Computed values

crystal, theory, remark, result
P-3m1 Co2AlSi2(01-11) on Fm-3m CrN(100), r2SCAN+rVV10 with HSE06 band edges, this method failed a lab check: a barrier's change between two metals on one substrate, barrier height ΦBn 0.370 eV; barrier height ΦBp 1.25 eV
monolayer GeS on NiTe2, r2SCAN+rVV10 with HSE06 band edges, "this method failed a lab check: a barrier's change between two contacts, against spectra", barrier height ΦBn 1.34 eV; barrier height ΦBp 1.05 eV
Fd-3m PrPt2(100) on R-3m KPrS2(10-14), r2SCAN+rVV10 with HSE06 band edges, this method failed a lab check: a barrier's change between two metals on one substrate; 4f levels left out, barrier height ΦBn 0.61 eV; barrier height ΦBp 2.47 eV
amorphous Si0.9P0.1O1.76N0.2/GaN interface, r2SCAN with hybrid band edges, a learned potential made the glass; this method failed a lab check: barrier for electrons, electron tunneling barrier 3.658 eV
TaC/O-terminated diamond (111) Schottky contact, r2SCAN with HSE06 band edges, this method failed its lab check, barrier height ΦBn 3.10 eV; barrier height ΦBp 2.20 eV
I4/mcm CuAl2(110) on P3221 SiO2(01-11), r2SCAN+rVV10 with HSE06 band edges, this method failed a lab check: a barrier's change between two metals on one substrate, barrier height ΦBn 3.02 eV; barrier height ΦBp 4.85 eV
"C49-TiSi2/Si (110) Schottky contact, with O segregated at the interface", r2SCAN with HSE06 band edges, this method failed its lab check, barrier height ΦBn 0.39 eV; barrier height ΦBp 0.73 eV
P4/mbm Nb3Si2 (100) on an I4_1/a BaWO4 (112) substrate, r2SCAN+rVV10 with HSE06 band edges, this method failed a lab check: a barrier's change between two metals on one substrate, barrier height ΦBn 1.36 eV; barrier height ΦBp 4.85 eV
WIr3/AlGaN2 (0001) Schottky contact, r2SCAN with HSE06 band edges, this method failed its lab check, barrier height ΦBn 2.33 eV; barrier height ΦBp 1.85 eV
ScPt/Si (111) Schottky contact, r2SCAN with HSE06 band edges, this method failed its lab check, barrier height ΦBn 0.26 eV; barrier height ΦBp 0.86 eV
1L SnS2 supported on Cd (0001), r2SCAN+rVV10 with HSE06 band edges, "this method failed a lab check: a barrier's change between two contacts, against spectra", barrier height ΦBn 0.120 eV; barrier height ΦBp 2.34 eV
V5Si3/InGaAs2 (001) Schottky contact, r2SCAN with HSE06 band edges, this method failed its lab check, barrier height ΦBn -0.04 eV; barrier height ΦBp 0.56 eV